Computed values

KBaGeO₃F (space group P-6m2) by PBEsol => calculated Eg 2.88 eV
LaV3O9 (space group P21/m), at 300 K by r²SCAN => cubic anharmonicity of the forces at classical thermal amplitudes as a percentage of the harmonic term 14, four-phonon percentage of the total scattering rate of heat-carrying phonons 14, percentage contribution of tunneling to thermal conductivity 20